| compound | space group | method | mean linear thermal expansion at 300 K by r2SCAN [10⁻⁶/K] | mean linear thermal expansion from 300 to 1000 K by r2SCAN [10⁻⁶/K] | mean Grüneisen parameter at 300 K by r2SCAN | thermal pressure coefficient at 300 K by r2SCAN [MPa/K] |
|---|---|---|---|---|---|---|
| antiperovskite Y3TlC | Pm-3m | r²SCAN, quasi-harmonic to first order | 8.53 | 9.1 | 1.31 | 2.10 |
| σ-RhNb₂ | - | r²SCAN, quasi-harmonic to first order | 7.1 | 7.4 | 1.92 | 4.66 |